Simulation summary

Crystal & Symmetry & expt. & Theory & Refractive index anisotropy (Δn) & Refractive index \\
\hline
paratellurite (TeO$_2$) & - & size of the birefringence 0.16 (paratellurite, single crystal, at 589 nm), refractive index 2.26 (at 633 nm) & r2SCAN, of the electrons alone, at long wavelengths & 0.149 & 2.280 \\
LiCl & F-43m & LiCl (NaCl type, Fm-3m): refractive index 1.662 (at 589 nm, 291 K) & r2SCAN, of the electrons alone, at long wavelengths & 0.000 & 1.552 \\